γ-CuBr
functional: PET-MAD-S 1.6 (machine-learned potential)
cell volume (8 atoms): 180.1 Å³
volume per atom: 22.51 Å³

Ga4SnSe7 (Pmn2_1)
functional: r2SCAN+rVV10
cell volume V: 633.4 Å³
number of formula units Z: 2

Pt5PbGe (I4mm)
functional: r2SCAN
volume of the conventional unit cell: 238.8 Å³
number of atoms in the cell: 14

Li3FeO4 (P2/c)
functional: r2SCAN+U
conventional cell volume (16 atoms): 130.7 Å³
volume per atom: 8.170 Å³

Ta4C2PS (P-6m2)
functional: r2SCAN
unit cell volume: 108.6 Å³
number of atoms in the cell: 8
volume per atom: 13.57 Å³

BaPd2Pb3 (P6/mmm)
functional: r2SCAN
unit-cell volume (6 atoms): 162.0 Å³

SnHg3ZnS5 (R3m)
functional: HSE06
volume of the unit cell (hexagonal axes, 30 atoms): 781.8 Å³
volume per atom: 26.06 Å³

ErCrCoSi2 (P4/nmm)
functional: PBEsol
cell volume (Z = 2): 146.5 Å³

GeZr6C6Sn (R3m)
functional: r2SCAN
cell volume (hexagonal axes): 740.8 Å³
number of formula units Z: 3

PbF2 (Fm-3m)
functional: PBEsol
conventional cell volume (Z = 4): 204.6 Å³

HgBr2 (P4_2/nmc)
functional: PET-MAD-S 1.6+D3(BJ) (machine-learned potential)
conventional cell volume (Z = 2): 197.2 Å³

Th3Cd2C (Cmmm)
functional: r2SCAN
unit cell volume (Z = 2): 306.4 Å³
volume per atom: 25.53 Å³

SnGe (Pmma)
functional: LDA
volume of the conventional unit cell: 109.0 Å³
number of formula units Z: 2

PtInSn (F-43m)
functional: PBEsol
unit-cell volume (12 atoms): 262.5 Å³

WTa2 (Fmmm)
functional: EAM (force field)
unit cell volume (Z = 4): 205.9 Å³

tetragonal perovskite LaLiTi2O6
functional: MACE-MPA-0 (machine-learned potential)
unit cell volume: 118.6 Å³
number of atoms in the cell: 10

FrKNaAuTe2 (P3m1)
functional: BEEF-vdW
volume of the unit cell: 233.1 Å³
number of atoms in the cell: 6

chalcopyrite TlCuSe2
functional: SCAN
unit cell volume: 407.2 Å³
number of atoms in the cell: 16

Zr2TiInO (P4/mmm)
functional: r2SCAN
cell volume V (Z = 1): 85.35 Å³

FeGa2Al6 (P-1)
functional: r2SCAN
volume of the conventional unit cell: 139.9 Å³
number of atoms in the cell: 9

TiNb3Al6Pt6 (Pmm2)
functional: r2SCAN+D3(BJ)
volume of the conventional unit cell (Z = 1): 245.1 Å³

MoPt3 (Pmmn)
functional: PBEsol
unit cell volume (8 atoms): 119.6 Å³

PdNi (P-3m1)
functional: MEAM (force field)
volume of the unit cell: 52.48 Å³
number of formula units Z: 2

Ni4Cd3Ge3 (P2/m)
functional: PBEsol
cell volume: 153.4 Å³
number of formula units Z: 1
volume per atom: 15.34 Å³

Ta2Se4S (Cm)
functional: vdW-DF-cx
unit cell volume: 311.7 Å³
number of formula units Z: 2

YNbSi (P4/nmm)
functional: r2SCAN
unit-cell volume (6 atoms): 124.9 Å³

TiNiSi2 (Pmn2_1)
functional: CHGNet 0.3.0 (machine-learned potential)
remark: doubtful: it relaxed to a cell whose proportions differ from the given one's by over 8%
unit cell volume (8 atoms): 105.9 Å³

GaB5N4P2 (Amm2)
functional: PBE+D3(BJ)
unit cell volume (24 atoms): 288.1 Å³
volume per atom: 12.00 Å³

VAl2 (P6/mmm)
functional: LDA
volume of the conventional unit cell: 42.19 Å³
number of atoms in the cell: 3
volume per atom: 14.06 Å³

wurtzite BP
functional: PBEsol
volume of the unit cell: 46.18 Å³
number of atoms in the cell: 4
volume per atom: 11.55 Å³

cubic perovskite CsCaF3 (Pm-3m)
functional: PET-OMAD-S (machine-learned potential)
unit-cell volume (Z = 1): 90.54 Å³
volume per atom: 18.11 Å³

Ag (Fm-3m)
functional: LDA
cell volume V: 64.79 Å³
number of atoms in the cell: 4